1. Ni2PdAgIn2 (Amm2): r2SCAN meta-GGA volume of the conventional unit cell (12 atoms) 214.4 Å³
2. Cs4 Cu1 O2 Rb1 S1 (P4/mmm): MACE-MPA-0 (machine-learned potential) unit cell volume 318.6 Å³, number of formula units Z 1
3. Cd2 S2 Se3 Te1 Zn4 (C2): Stillinger-Weber (force field) conventional cell volume 553.1 Å³, number of atoms in the cell 24
4. B2 Cl3 I3 (Pm): r2SCAN+D3(BJ) cell volume 273.2 Å³, number of formula units Z 1
5. Al6 Co1 Cu2 Ir1 (P3m1): DFT (PBEsol) unit-cell volume 145.3 Å³, number of formula units Z 1, volume per atom 14.53 Å³
6. Ge1 Sb1 Zr1 (P4/nmm): PET-OMAD-S (machine-learned potential) unit cell volume (Z = 2) 123.3 Å³, volume per atom 20.55 Å³
7. TlInS2 (Fd-3m): r2SCAN+rVV10 unit cell volume (Z = 16) 1506 Å³
8. Pd (Im-3m): SCAN unit cell volume 29.97 Å³, number of atoms in the cell 2, volume per atom 14.98 Å³